Within r²SCAN+U, rhombohedral YbPu(BO3)2 (space group R-3) is found to have a magnitude of the spin contribution to the ytterbium magnetic moment in the presence of SOC of 0.57 Bohr magnetons, a magnitude of the spin contribution to the plutonium magnetic moment in the presence of SOC of 4.09 Bohr magnetons and a net spin moment with SOC of 3.99 μB per formula unit.
Hf4VRu5 (space group P4/mmm) was studied in DFT-r2SCAN, where its magnitude of the spin contribution to the vanadium magnetic moment in the presence of SOC equals 1.12 Bohr magnetons.
Within DFT-r2SCAN, tetragonal NiIr2Zn5 (space group I4/mmm) is found to have a magnitude of the spin contribution to the nickel magnetic moment in the presence of SOC of 0.18 Bohr magnetons and a net spin moment with SOC of 0.17 μB per formula unit.
Within r²SCAN+U, monoclinic Na2CeUCl8 (space group P2/m) is found to have a magnitude of the spin contribution to the cerium magnetic moment in the presence of SOC of 0.98 Bohr magnetons, a magnitude of the spin contribution to the uranium magnetic moment in the presence of SOC of 2.58 Bohr magnetons and a net spin moment with SOC of 3.89 μB per formula unit.
rhombohedral Am2Zr7O16 (space group R-3) was studied in DFT-r2SCAN, where its magnitude of the spin contribution to the americium magnetic moment in the presence of SOC equals 5.93 Bohr magnetons and its net spin moment with SOC equals 13.70 μB per formula unit.
cubic GaMo4Te4S4 (space group F-43m) was studied in DFT-r2SCAN, where its magnitude of the spin contribution to the molybdenum magnetic moment in the presence of SOC equals 0.17 Bohr magnetons and its net spin moment with SOC equals 0.99 μB per formula unit.
trigonal Ba3Fe2IrO9 (space group P-3m1) was studied in r²SCAN+U, where its magnitude of the spin contribution to the iron magnetic moment in the presence of SOC equals 3.83 Bohr magnetons and its magnitude of the spin contribution to the iridium magnetic moment in the presence of SOC equals 1.10 Bohr magnetons.
monoclinic Cs3Sr2PuO6 (space group C2/m) was studied in DFT-r2SCAN, where its magnitude of the spin contribution to the plutonium magnetic moment in the presence of SOC equals 2.60 Bohr magnetons.
Within DFT-r2SCAN, tetragonal LaYSn (space group I4/mmm) is found to have a magnitude of the spin contribution to the lanthanum magnetic moment in the presence of SOC of 0.27 Bohr magnetons, a magnitude of the spin contribution to the yttrium magnetic moment in the presence of SOC of 0.22 Bohr magnetons and a net spin moment with SOC of 1.06 μB per formula unit.
Within DFT-r2SCAN, rhombohedral Pu2RhCu3 (space group R-3m) is found to have a magnitude of the spin contribution to the plutonium magnetic moment in the presence of SOC of 4.68 Bohr magnetons.
Within r²SCAN+U, PbCo(SeO3)2 (space group Pna21) is found to have a magnitude of the spin contribution to the cobalt magnetic moment in the presence of SOC of 2.60 Bohr magnetons.
Within DFT-r2SCAN, PuCl3 (space group P63/m) is found to have a magnitude of the spin contribution to the plutonium magnetic moment in the presence of SOC of 4.63 Bohr magnetons and a net spin moment with SOC of 4.85 μB per formula unit.